- Pd2Sn3 in P63/mmc: DFT-r2SCAN volume of the unit cell (10 atoms) 215.0 Å³, volume per atom 21.50 Å³